crystal, space group, functional, valence-band Fröhlich constant, h⁺ polaron binding energy [meV], m* (hole polaron) [m_0], effective LO phonon energy ħω_LO [meV]
cubic antiperovskite Mg₃AsN, -, DFT-r2SCAN, 1.05, 46, 0.71, 43
Ca1 Sn2 Te3, "Immm, orthorhombic", r²SCAN+rVV10 and r²SCAN, 0.505, 7.6, 0.13, 15